DFT results

Task: estimate the DFT-r2SCAN result for LaPd$_2$ (space group No. 63).
Answer: energy above the hull (EAH) 22 meV atom⁻¹, atomisation energy per atom 4.88 eV per atom, DOS(E$_F$) 0.43 per eV per atom, Sommerfeld constant without mass enhancement 3.03 mJ/(mol K²) and ρ 9.18 g/cm³